DFT-HSE06 run on tetragonal Cr2VO6 [P42/mnm, no. 136] finished: calculated band gap = 0.00 eV
DFT-r2SCAN run on orthorhombic CaNiPdAl5 [Imm2, no. 44] finished: nearest neighbours (Ni–Al) = 2.27 Å, nearest neighbours (Pd–Al) = 2.40 Å, nearest neighbours (Ca–Ni) = 3.17 Å
DFT-r2SCAN run on trigonal SrHf2N3 [P-3m1, no. 164], (0001) facet finished: work function = 3.27 eV
DFT-r2SCAN run on Mg3Hg12RuS16 [I-43m], (101) surface finished: surface energy = 0.34 J/m2